Calculated properties

CsTaB2O6 [Pmn21, #31], self-trapped electron
functional: r2SCAN
trapping energy E_trap: 0.13 eV
level depth from the CBM (E_CBM − E): 0.93 eV
energy cost of the lattice distortion: 0.80 eV
hopping barrier: 0.04 eV